AgCaIn₂ in Cmcm by DFT (r2SCAN) → incompressibility 55 GPa